At the r2SCAN level, K4TlY3O8 [No. 166] shows a hole mass (in the ab plane) of 1.7 m_e and a hole mass (along c) of 4.1 m_e.
At the r2SCAN+U level, K3Mn2Cl2F5 [No. 139] shows an energy of formation of -2.8 eV per atom.
At the r2SCAN level, YRhInAl4 [No. 123] shows an interband ε2 (0.5 eV) of 25, an interband ε2 (0.75 eV) of 23, an interband ε2 (1 eV) of 18, an interband ε2 (1.25 eV) of 18, an interband ε2 (1.5 eV) of 19 and an interband ε2 (2 eV) of 18.
According to r2SCAN+SOC, electrons in Ga3AlN4 [P-43m] has a Seebeck coefficient at 600 K (doping 1e+18 per cm³) of -393 μV/K, a Seebeck coefficient at 600 K (doping 1e+19 per cm³) of -204 μV/K and a Seebeck coefficient at 600 K (doping 1e+20 per cm³) of -67 μV/K.